At the r2SCAN meta-GGA level, HfNb2Zr3GeSi2 (#38) shows a volume of the unit cell of 336.9 Å³ and a number of atoms in the cell of 18. At the r2SCAN meta-GGA level, CdZrF6 (#148) shows a volume of the unit cell (hexagonal axes) of 406.1 Å³, a number of atoms in the cell of 24 and a volume per atom of 16.92 Å³. At the GGA-PBE level, ZnCu2 (I4/mmm) shows a volume of the unit cell (6 atoms) of 75.62 Å³. According to vdW-DF, LiAs (#123) has a volume of the unit cell (Z = 1) of 35.35 Å³ and a volume per atom of 17.68 Å³. At the r2SCAN+D3(BJ) level, VTaCSe2 (#156) shows a volume of the unit cell of 79.86 Å³ and a number of atoms in the cell of 5. At the rev-vdW-DF2 level, HfTiTe4 (#10) shows a volume of the unit cell of 168.8 Å³, a number of formula units Z of 1 and a volume per atom of 28.14 Å³. At the r2SCAN meta-GGA level, LiCa3SbO6 (#167) shows a volume of the unit cell (hexagonal axes, 66 atoms) of 826.3 Å³. At the r2SCAN meta-GGA level, LaRhPt (#187) shows a volume of the unit cell (3 atoms) of 66.87 Å³ and a volume per atom of 22.29 Å³. At the PET-OMat-S+D3(BJ) (machine-learned potential) level, CSe2 (#136) shows a volume of the unit cell of 179.7 Å³ and a number of atoms in the cell of 6. According to r2SCAN+rVV10, C28H28CoN2O12 (#2) has a volume of the unit cell (71 atoms) of 604.2 Å³. At the GGA-PBEsol level, rutile-type OsO2 shows a volume of the unit cell (Z = 2) of 63.11 Å³. At the GGA-PBEsol level, K7NaS4 (#215) shows a volume of the unit cell of 381.5 Å³ and a number of formula units Z of 1. According to r2SCAN meta-GGA, CaCoNiSi2 (Imma) has a volume of the unit cell of 595.7 Å³, a number of atoms in the cell of 40 and a volume per atom of 14.89 Å³. At the r2SCAN+D4 level, SbSBr (#59) shows a volume of the unit cell (6 atoms) of 173.5 Å³. According to r2SCAN+D3(BJ), W2Mo3S6Se4 (Cm) has a volume of the unit cell of 570.0 Å³ and a number of formula units Z of 2. At the GGA-PBEsol level, Li2PbSnS2Se2 (#3) shows a volume of the unit cell of 369.8 Å³ and a number of atoms in the cell of 16. At the GGA-PBE level, PtGe2 (#139) shows a volume of the unit cell (Z = 2) of 105.3 Å³ and a volume per atom of 17.55 Å³. According to r2SCAN meta-GGA, SnGe4Se3Te2 (#107) has a volume of the unit cell (20 atoms) of 516.9 Å³. At the revTPSS level, MgScIrCu (F-43m) shows a volume of the unit cell of 251.5 Å³, a number of atoms in the cell of 16 and a volume per atom of 15.72 Å³. According to r2SCAN meta-GGA, La4YAl3O12 (#2) has a volume of the unit cell (Z = 1) of 240.1 Å³. At the GGA-PBEsol level, Sc4Zn6SiGe (#42) shows a volume of the unit cell of 792.0 Å³ and a number of formula units Z of 4. According to r2SCAN meta-GGA, D022 TaNi3 (#139) has a volume of the unit cell of 96.00 Å³ and a number of formula units Z of 2. At the HSE06 hybrid DFT level, Zn2PdNi (#123) shows a volume of the unit cell (Z = 1) of 52.30 Å³ and a volume per atom of 13.07 Å³. According to BLYP, CsBa2SnS4Cl (P21/c) has a volume of the unit cell of 1239 Å³ and a number of formula units Z of 4. According to HSE06 hybrid DFT, Ge4Si (#160) has a volume of the unit cell (hexagonal axes) of 669.3 Å³ and a number of atoms in the cell of 30. According to EAM (force field), Fe5Pt2Ni4Ag (Pmm2) has a volume of the unit cell (Z = 1) of 146.5 Å³ and a volume per atom of 12.21 Å³. At the r2SCAN+U level, LiNiCrO4 (#74) shows a volume of the unit cell (28 atoms) of 269.9 Å³. At the r2SCAN meta-GGA level, VMo5 (#65) shows a volume of the unit cell of 182.6 Å³, a number of atoms in the cell of 12 and a volume per atom of 15.22 Å³. At the r2SCAN+rVV10 level, KHO (#14) shows a volume of the unit cell (Z = 4) of 158.7 Å³. According to r2SCAN meta-GGA, Ra2MnZn2As2O2 (#139) has a volume of the unit cell (Z = 2) of 367.2 Å³. According to HSE06 hybrid DFT, Sr4Be4(PO4)4(OH)3F (P1) has a volume of the unit cell of 394.4 Å³ and a number of formula units Z of 1. At the r2SCAN+SOC level, Ba4Mg3Cd (Im-3m) shows a volume of the unit cell of 653.8 Å³, a number of atoms in the cell of 16 and a volume per atom of 40.86 Å³.